Calculated properties

Q: What does r2SCAN+rVV10 give for the Ag interstitial in cubic Cd3BeSe4 (space group P-43m, cubic) (remark: in a cell of 16 atoms)?
A: The ΔV on adding one Ag atom is 13.6 Å^3.